r²SCAN gives La10Sn3Sb3 [#189] a net spin moment with SOC of 6.34 μB per formula unit.

r²SCAN gives Cr3Ir5 [#38] a net spin moment with SOC of 1.08 μB per formula unit.

r²SCAN gives Zr5AlPb2 [#140] a net spin moment with SOC of 0.69 μB per formula unit.

r²SCAN predicts that Ti5Au6Al [#71] has a net spin moment with SOC of 4.95 μB per formula unit.